DFT results

PBEsol+DMFT at 600 K with no U on the anions run on inverse spinel NiFe2O4 (No. 74), double counting: following, bands: pbesol, kelvin: 600, wavelength: 633 finished: DMFT-calculated reflectivity R at λ = 633 nm = 11 %, absorption coefficient at a wavelength of 633 nm from dynamical mean-field theory = 0.0 per μm, photon energy at α = 5 × 10⁴ cm⁻¹ for an insulator in DMFT = 3.4 eV, solar absorptance αs of the 200 nm insulating film (DMFT) = 3 %